crystal, space group, functional, result
I2 O6 Se2 Sr3, No. 5, r²SCAN, mean Bader charge (Sr) 1.65 e; mean Bader charge (Se) 2.02 e; mean Bader charge (I) -0.76 e; mean Bader charge (O) -1.25 e
VMnRh₄Ga₂ intermetallic, No. 123, r²SCAN, mean Bader charge (V) 1.25 e; mean Bader charge (Mn) 0.86 e; mean Bader charge (Rh) -0.78 e; mean Bader charge (Ga) 0.51 e
CrAu₁₂Zn₃ intermetallic, No. 123, r²SCAN, mean Bader charge (Cr) 1.00 e; mean Bader charge (Au) -0.26 e; mean Bader charge (Zn) 0.70 e
ordered Ba₀.₅Sr₀.₅Cu₂, No. 71, r²SCAN, mean Bader charge (Ba) 1.16 e; mean Bader charge (Sr) 1.35 e; mean Bader charge (Cu) -0.63 e
Y₄Co₄In intermetallic, No. 12, r²SCAN, mean Bader charge (Y) 1.48 e; mean Bader charge (Co) -1.30 e; mean Bader charge (In) -0.72 e
As1 Au1 La4 Se2, No. 10, r²SCAN+rVV10, mean Bader charge (La) 1.59 e; mean Bader charge (Au) -1.66 e; mean Bader charge (As) -1.80 e; mean Bader charge (Se) -1.45 e
calcium palladium antimonide CaPd₂Sb₂, No. 139, r²SCAN, mean Bader charge (Ca) 1.46 e; mean Bader charge (Pd) -0.56 e; mean Bader charge (Sb) -0.17 e
aluminum niobium telluride AlNb₂Te₄, No. 14, r²SCAN+rVV10, mean Bader charge (Al) 1.16 e; mean Bader charge (Nb) 0.97 e; mean Bader charge (Te) -0.77 e
strontium lanthanum manganese oxide SrLa₃Mn₄O₁₂, No. 229, r²SCAN+U, mean Bader charge (Sr) 1.63 e; mean Bader charge (La) 2.17 e; mean Bader charge (Mn) 1.86 e; mean Bader charge (O) -1.30 e
CaMgPtGa2, Imm2, r²SCAN, mean Bader charge (Ca) 1.43 e; mean Bader charge (Mg) 1.53 e; mean Bader charge (Pt) -1.91 e; mean Bader charge (Ga) -0.52 e